DFT results

| Compound | Space group | Functional | Result |
|---|---|---|---|
| Mg6O8Si | Fm-3m | PBEsol | unit cell volume 577.8 Å³; number of atoms in the cell 60 |
| YHfN2 | R-3m | r2SCAN | unit cell volume (hexagonal axes, 12 atoms) 154.6 Å³ |
| Cd5S4Se2Sn | P-3m1 | r2SCAN | volume of the conventional unit cell (Z = 1) 262.1 Å³ |
| Ge2SmTh | I41/amd | r2SCAN | conventional cell volume 848.3 Å³; number of formula units Z 8 |
| GeO2SiSr6 | Imm2 | PBEsol | conventional cell volume 498.4 Å³; number of formula units Z 2; volume per atom 24.92 Å³ |
| CuSe | Fm-3m | PBE+D3(BJ) | unit cell volume 129.9 Å³; number of atoms in the cell 8; volume per atom 16.24 Å³ |
| FeIrMgNb | F-43m | r2SCAN | conventional cell volume (Z = 4) 241.4 Å³ |
| HfO8TiZr2 | I-42m | PET-OMAD-S+D3(BJ) (machine-learned potential) | cell volume 254.8 Å³; number of formula units Z 2 |
| BaCo2Sb2 | I4/mmm | r2SCAN | volume of the conventional unit cell 230.7 Å³; number of atoms in the cell 10; volume per atom 23.07 Å³ |
| K4Ta3NbO12 | Im-3m | SevenNet-0 (machine-learned potential) | unit cell volume 526.3 Å³; number of atoms in the cell 40 |
| P3S4Y8 | C2/m | r2SCAN | unit cell volume 689.4 Å³; number of formula units Z 2 |
| ordered ZrNbTa2Si0.5Ge1.5 | I4mm | MACE-MPA-0 (machine-learned potential) | volume of the conventional unit cell (24 atoms) 430.3 Å³; volume per atom 17.93 Å³ |
| RbKGeF6 | P312 | r2SCAN | unit cell volume (9 atoms) 170.1 Å³ |
| MgO4W | Cmcm | r²SCAN+U | cell volume V 317.3 Å³; number of formula units Z 4 |
| Pb5MgSe3S3 | P4/mmm | r2SCAN | cell volume V 323.8 Å³; number of formula units Z 1 |
| ClS3 | C2/m | r²SCAN+D3 | volume of the conventional unit cell (16 atoms) 421.3 Å³ |
| Cu3O12SrZr4 | Im-3 | r2SCAN | unit-cell volume 474.8 Å³; number of formula units Z 2 |
| Al2As3Ga | P3m1 | GFN1-xTB (tight binding) | conventional cell volume (6 atoms) 134.6 Å³ |
| S2Se4Zr3 | R3 | vdW-DF3-opt1 | conventional cell volume (hexagonal axes, 27 atoms) 641.4 Å³ |
| CdEuGeSe4 | Ama2 | PBEsol | unit cell volume 728.6 Å³; number of atoms in the cell 28 |
| Nb8InHgAl2C4 | Imm2 | PBEsol | volume of the conventional unit cell (32 atoms) 477.2 Å³ |
| Cu3Zn4Al | C2/m | r2SCAN | volume of the unit cell (Z = 2) 206.6 Å³ |
| La2O3Te2U | P4/nmm | r2SCAN | volume of the conventional unit cell (16 atoms) 346.9 Å³; volume per atom 21.68 Å³ |
| CoIr2La8Ru | P2/m | r2SCAN | unit-cell volume 388.9 Å³; number of formula units Z 1 |